Calculated properties

Calculations on Zr<sub>3</sub>Mo<sub>4</sub>Ge<sub>2</sub>Si<sub>2</sub> (Immm, No. 71) with DFT (r2SCAN) yield a magnetic moment of 0.00 μB per formula unit.
With DFT (r2SCAN), we obtain for Sc<sub>8</sub>Te<sub>3</sub> (C2/m, No. 12) a total magnetic moment of 0.17 μB/formula unit.
With r2SCAN+U, we obtain for CoInO3 (R3c) a magnetic moment of 0.00 μB/formula unit.
Calculations on Cs<sub>2</sub>MoI<sub>6</sub> (P-3m1, No. 164) with SOGGA11 (remark: another spin order may be lower) yield a magnetic moment per formula unit of 2.00 μB.